Calculations on tetragonal NaHf8Cu4Si8As4Te2Se2Cl (I4/mmm) with r2SCAN+rVV10 yield a unit cell volume of 1090 Å³ and a number of atoms in the cell of 60.

Calculations on YScSe2 (R-3m) with r²SCAN yield a unit cell volume (hexagonal axes, 12 atoms) of 265.3 Å³.